{"formula": "tetragonal ZrBaLi2S4", "sg": "I-42m, #121", "xc": "r2SCAN + spin-orbit coupling", "spin splitting ΔEVB [meV]": 0.00, "VB spin-splitting coefficient α [eV Å]": 0.06, "spin-orbit-induced spin splitting in the conduction band [meV]": 31}
{"formula": "orthorhombic NiHfZrSi3", "sg": "Amm2, #38", "xc": "LDA", "atomic volume [A^3/atom]": 15.6}
{"formula": "ZnAs2", "sg": "P21/c", "case": "Te on As's site, site 4e at 0.39 0.58 0.72", "xc": "r2SCAN with HSE06 band edges", "PL band width W(300 K) for hole capture by the 0 state [eV]": 0.25}
{"formula": "GaSb(111)A with a WS2(0001) overlayer", "xc": "r2SCAN+rVV10", "W_sep [J m-2]": 0.327, "shortest film–substrate distance [Å]": 3.30, "interface dipole Δ [eV]": 0.377}
{"formula": "orthorhombic Cu2GeTe3", "sg": "Imm2, #44", "case": "at 300 K", "xc": "r2SCAN+rVV10", "50% quantile of the κL-weighted phonon frequency distribution [1/cm]": 37, "90% quantile of the κL-weighted phonon frequency distribution [1/cm]": 77}
{"formula": "monoclinic MoCuBa2O6", "sg": "C2, #5", "xc": "r2SCAN+U", "E_hull [meV per atom]": 35, "D_calc [g/cm^3]": 6.34}
{"formula": "monoclinic AuS", "sg": "C2/m, #12", "xc": "r2SCAN with the gap of HSE06, with independent particles", "thin-film extinction coefficient (k) at λ = 193 nm": 1.81, "film n at 193 nm": 2.39}
{"formula": "monoclinic C7H4N4O3Zn", "sg": "P21/c, #14", "xc": "r2SCAN+rVV10", "shortest C–H bond length [Å]": 1.08, "shortest C–O bond length [Å]": 1.23, "shortest C–N bond length [Å]": 1.30, "shortest Zn–N bond length [Å]": 1.95}
{"formula": "orthorhombic IrRh4Mo", "sg": "Cmmm, #65", "xc": "r2SCAN", "electronic density of states N(EF) with SO coupling [per eV per atom]": 0.78}
{"formula": "trigonal VCd2Tl3F9", "sg": "P-3m1, #164", "xc": "r2SCAN+U", "net magnetic moment μ [Bohr magnetons per atom]": 0.20}
{"formula": "hexagonal Tc3W", "sg": "P63/mmc, #194", "xc": "r2SCAN", "net magnetic moment μ [Bohr magnetons per atom]": 0.00}
{"formula": "orthorhombic Ga2ZnPdLa", "sg": "F222, #22", "xc": "HISS+SOC", "calculated E_gap [eV]": 0.00}